Computed values

We ran HSE03 on trigonal MgCu₅S₅Se [#156] and found that its calculated energy band gap is 0.00 eV.

When tetragonal Sc₃Ru₂Si [#123] (on the lattice of Sc3Ru2Ga) is calculated with HISS, the calculated energy band gap is 0.00 eV.

When tetragonal BaSeS₂ [#113] is calculated with HSE06, the calculated energy band gap is 2.25 eV.

We ran PBEsol on trigonal Ba₆NiAg [#163] and found that its calculated energy band gap is 0.00 eV.

When rhombohedral Nb₇Rh₆ [#166] is calculated with r²SCAN, the calculated energy band gap is 0.00 eV.

When trigonal Au₉CdIn₂ [#164] is calculated with PBEsol+SOC, the calculated energy band gap is 0.00 eV.

We ran WC on monoclinic CoPdAu₂Sn₄ [#12] and found that its calculated energy band gap is 0.00 eV.

We ran HSE06 on orthorhombic ThBrF₃ [#62] and found that its calculated energy band gap is 5.10 eV.

When rhombohedral Mg₃GeZn₃O₇ [#160] (on the lattice of Mg3CdZn3O7) is calculated with PBEsol, the calculated energy band gap is 0.27 eV.

We ran PBEsol+SOC on tetragonal ZrCo₂Si₂ [#139] and found that its calculated energy band gap is 0.00 eV.

When triclinic V₂Co₂Ni₅ [#2] is calculated with r²SCAN, the calculated energy band gap is 0.00 eV.

We ran r²SCAN on trigonal SrCoPd [#164] and found that its calculated energy band gap is 0.00 eV.

When triclinic P₄O₇S [#2] is calculated with r²SCAN, the calculated energy band gap is 4.51 eV.

We ran HSE06 on AuAgCl6 [P312] and found that its calculated energy band gap is 0.78 eV.

When hexagonal silicon carbide [#187] (-3% uniaxial strain along [0001]) is calculated with GW (G₀W₀@r²SCAN), the calculated energy band gap is 2.45 eV. When unstrained SiC (6H, P63mc) is measured, the band gap is 3.02 eV.

We ran LDA on hexagonal indium oxide [#194] (at 6 GPa) and found that its calculated energy band gap is 0.92 eV. Experimentally, In2O3 (bixbyite, Ia-3) at ambient pressure has a band gap of 2.9 eV (direct).